Computed values

[r²SCAN] YSc2Ga (space group Cmcm, orthorhombic): ΔH_f = -0.37 eV per atom
[DFT-LDA] TaWSSe3 (space group P-3m1, trigonal): ΔH_f = -0.79 eV per atom